Ti2VAu (P4_2/mmc, #131)
functional: PET-OMat-S (machine-learned potential)
unit cell volume: 127.4 Å³
number of atoms in the cell: 8

Ca3SiO (Pnma, #62)
functional: DFT (r2SCAN)
unit cell volume: 415.2 Å³
number of formula units Z: 4

HfNbF6 (I4/mmm, #139)
functional: OFR2
unit cell volume (16 atoms): 279.4 Å³

ScOsSi (P-62m)
functional: DFT (r2SCAN)
conventional cell volume: 137.7 Å³
number of formula units Z: 3
volume per atom: 15.30 Å³

CdAl3SnAs5 (P2_1, #4)
functional: r²SCAN+rVV10
conventional cell volume: 492.2 Å³
number of atoms in the cell: 20
volume per atom: 24.61 Å³

copper(I) dicyanamide (Cmcm, #63)
functional: HSE06+D3
volume of the unit cell (24 atoms): 354.3 Å³

Ca4Zn2Cd2AsP3 (Pm, #6)
functional: DFT-PBEsol
volume of the unit cell: 269.3 Å³
number of formula units Z: 1

BaNiIrO6 (P312, #149)
functional: r²SCAN+U
unit cell volume: 127.6 Å³
number of formula units Z: 1